Calculated properties

When Sc4Rh2Cu3 (C2/m, no. 12) is calculated with r2SCAN, the free-carrier plasma frequency is 3.36 eV, the square root of the mean-square Fermi velocity is 3.61 ×10⁵ m/s, the ρλ is 17.0 ×10⁻¹⁶ Ω m², the ħω_p,min is 3.00 eV, the largest principal value of ω_p is 3.94 eV and the electrical resistivity times electron mean free path (ρ·λ) for transport along the best axis is 13.0 ×10⁻¹⁶ Ω m².
When Mg5MnSe6 (C2/m, no. 12) is calculated with r2SCAN, the single-crystal elastic constant C46 is -1.5 GPa.
When B19 MoRh (Pmma) is calculated with r2SCAN, the wavelength of the dip in reflectivity is 690 nm and the reflectance R(λ_dip) is 58 %.
We ran HSE06+BSE on Na4Li4HfZrO8 (P-1, no. 2) and found that its binding energy of the first direct exciton is 0.753 eV and its BSE refractive index at 589 nm is 1.914.